| Formula | Space group | System | experiment | Method | Remark | Result |
|---|---|---|---|---|---|---|
| Sc₂CoAl₈ | P4/mmm, No. 123 | - | - | GGA-PBEsol | - | lowest optical phonon at the zone centre (negative if imaginary) 133.0 cm⁻¹; resistivity from phonons at 300 K (in the basal plane) 9.297 μΩ cm; resistivity from phonons at 300 K (along c) 25.95 μΩ cm; electron-phonon coupling constant λ 0.201; electrons' mean free path at 300 K 14.41 nm |
| SiO2 | C2 | - | SiO2 (phase not stated): formation enthalpy = -217.7 kcal/mol (298 K, crystalline) | r²SCAN | - | energy of formation -2.99 eV per atom |
| NaLi3SiO4 | I41/a | P on Si's site, in the growth that favours it most | - | r2SCAN with HSE06 band edges | further charges may be stable | formation energy with Fermi level at valence band top (charge +1) -3.73 eV; formation energy with Fermi level at valence band top (charge -1) 8.11 eV |
| Au4In3Sn3 | Cm | - | - | r²SCAN | - | interband ε2 (0.5 eV) 111; interband ε2 (0.75 eV) 59; interband ε2 (1 eV) 46; interband ε2 (1.25 eV) 54; interband ε2 (1.5 eV) 41; interband ε2 (2 eV) 24 |